DFT results

crystal, symmetry, system, method, remark, result, observed
rhombohedral LaNi3, "R-3m, #166", -, r²SCAN, -, interband ε2 (0.5 eV) 32; interband ε2 (0.75 eV) 35; interband ε2 (1 eV) 29; interband ε2 (1.25 eV) 21; interband ε2 (1.5 eV) 21; interband ε2 (2 eV) 17, -
β-Ca2SiO4, "P2_1/c, #14", -, HSE, -, calculated band gap 6.6 eV, -
Ca13Ga14, C2/m, -, r²SCAN, -, mean Bader charge (Ca) 1.29 e; mean Bader charge (Ga) -1.20 e, -
Sc3CoNiPt, I4/mmm, -, HSE, doubtful, energy of formation -0.9 eV/atom, -
rhombohedral In5NP3As(11-20), "R3m, #160", 8.1 Å thick film, TM, doubtful: it includes the strain energy of another functional's geometry, surface energy 0.5 J/m2, -
Cu2VSe4, P-42m, -, r²SCAN+rVV10, -, interband ε2 (3 eV) 6.7; interband ε2 (5 eV) 4.1, -
Ca2AcPaSb4, P2/m, -, r²SCAN+rVV10 shifted to the HSE06 gap, -, refractive index at long wavelengths 3.98; electronic permittivity 15.9; refractive index at 589 nm 3.22; birefringence at long wavelengths 0.232; birefringence at 589 nm 0.183; onset of direct absorption at 1 per μm 0.59 eV, -
Ti3Sn2O10, Cmm2, -, HSE, -, calculated band gap 3.5 eV, -
double perovskite La2MgGeO6, -, "Er substituting for La (Er_La), Δμ at the growth limit of lowest defect ΔHf", r²SCAN with HSE06 band edges, -, formation energy with Fermi level in mid gap 0.69 eV, -
Ba(ClO4)2, Fddd, -, r²SCAN, -, energy of formation -0.7 eV/atom, "Ba(ClO4)2 (hexagonal): formation enthalpy = -789 kJ/mol, or -0.743 eV/atom"
tetragonal SnHg4S2Te3, "I4mm, #107", -, GGA-PBEsol, -, volume 26 Å³/atom, -
tetragonal NpCl4F, "I4/m, #87", -, r²SCAN+rVV10, -, energy of formation -2.2 eV/atom, -
orthorhombic Ca2Rh5Sn4, "Fmmm, #69", -, r²SCAN, -, mean Bader basin volume (Ca) 15.2 Å³; mean Bader basin volume (Rh) 23.3 Å³; mean Bader basin volume (Sn) 21.6 Å³, -
monoclinic Ca3Ge2As4, "P2_1/c, #14", "Ge vacancy (V_Ge), site multiplicity 4, Wyckoff letter e, coordinates 0.21 0.63 0.03", r²SCAN with HSE06 band edges, further charges may be stable, emission width at 300 K (electron capture at charge -2) 0.26 eV, -
hexagonal W2TiO6, "P-6m2, #187", -, rVV10, -, energy of formation -2.2 eV/atom, -
triclinic Bi6Ti3MoO18, "P1, #1", -, r²SCAN, -, bulk modulus 72 GPa, -